| Formula | Space group | Method | Remark | Result |
|---|---|---|---|---|
| amorphous C65B18N17 at 2.546 g/cm³ | - | r2SCAN+rVV10 | a learned potential made the glass | vibrational entropy at 300 K 0.694 k_B per atom; zero-point energy per atom 157 meV atom⁻¹ |
| YIr2Ga2 | P4/nmm | a learned potential, harmonic, at constant volume, without any electrons' part, on a structure that the potential relaxed and DFT didn't | - | harmonic vibrational heat capacity at T = 298 K using a machine-learning force field (MLFF) 118.5 J/(mol K) |